Compound & Symmetry & Method & Unit cell volume [Å³] & Number of formula units Z \\
\hline
hexagonal YNi6Ge6 & P6/mmm, no. 191 & PET-OMat-S (machine-learned potential) & 182.6 & 1 \\